DFT results

We ran r2SCAN+U on Pb5Ti5O14 (P1) and found that its bulk modulus B is 59 GPa.